DFT results

Crystal  Symmetry  Theory  Remark  Result
Gd$_3$Ga$_5$O$_{12}$ garnet  -  PBE  -  unit cell volume (160 atoms) 1957 Å³
TiSn$_3$S$_8$  R$\bar{3}$m  MACE-MPA-0 (machine-learned potential)  -  cell volume V (hexagonal axes, Z = 3) 825.1 Å³
Sr$_2$Hf$_7$O$_{16}$  R$\bar{3}$  r2SCAN  -  unit-cell volume (hexagonal axes) 939.0 Å³; number of atoms in the cell 75
FrPdH2  Cmcm  HSE06  -  cell volume (16 atoms) 380.4 Å³
carbon  Fmmm  optB88-vdW  -  cell volume V (8 atoms) 70.52 Å³; volume per atom 8.815 Å³
Suzuki phase Na$_6$CdCl$_8$  -  r2SCAN  -  unit-cell volume (Z = 4) 1411 Å³
LiNi$_2$MnO$_4$  P1  PBE+U  -  unit cell volume 153.4 Å³; number of atoms in the cell 16
SrB$_2$ZrS$_3$O$_3$  P1  MACE-MPA-0 (machine-learned potential)  -  unit-cell volume 166.8 Å³; number of formula units Z 1
Be$_5$B$_{12}$  R3m  SCAN  -  unit cell volume (hexagonal axes, 51 atoms) 382.0 Å³
TaOI$_2$  C2/m  r2SCAN+rVV10  -  conventional cell volume 429.6 Å³; number of formula units Z 4
Sc2BAlN4  R3m  PBEsol  -  conventional cell volume (hexagonal axes, Z = 3) 215.9 Å³
Li$_2$CoP$_4$O$_{12}$  Pnma  HSE06  -  conventional cell volume (Z = 4) 890.0 Å³; volume per atom 11.71 Å³
GeMoCSn  Pmm2  PET-OMat-S (machine-learned potential)  -  volume of the conventional unit cell (4 atoms) 77.47 Å³
Ba7SrAu3  Cm  r2SCAN+rVV10  -  unit-cell volume (Z = 2) 1119 Å³
tungsten mononitride  P6$_3$mc  r2SCAN  -  unit cell volume (4 atoms) 47.02 Å³
InGaNSb  Pmm2  SevenNet-0 (machine-learned potential)  doubtful: it relaxed to a cell whose proportions differ from the given one's by over 8%  unit cell volume (4 atoms) 90.48 Å³
CdFe$_3$O$_4$  R$\bar{3}$m  PBEsol  -  volume of the conventional unit cell (hexagonal axes) 250.5 Å³; number of formula units Z 3
HfVMo$_2$N$_4$  P3m1  PBEsol  -  unit-cell volume (Z = 1) 79.19 Å³; volume per atom 9.899 Å³
Co$_3$Mn$_2$O$_6$(OH)$_4$  Cm  r2SCAN+rVV10  -  cell volume V (38 atoms) 289.2 Å³
Y3Pd2Ga  P4/mmm  r2SCAN  -  unit cell volume 131.5 Å³; number of formula units Z 1
NaAlS$_2$  C2  PBEsol  -  unit cell volume 519.5 Å³; number of formula units Z 4
Ba3Ag11  Immm  r2SCAN  -  unit cell volume 680.4 Å³; number of atoms in the cell 28
GaSi$_3$  P$\bar{1}$  r2SCAN  -  unit cell volume (Z = 20) 1619 Å³; volume per atom 20.24 Å³
Ba$_3$SrCa$_2$Pd$_3$Ag$_3$  C2  PBEsol  -  conventional cell volume 681.5 Å³; number of atoms in the cell 24; volume per atom 28.40 Å³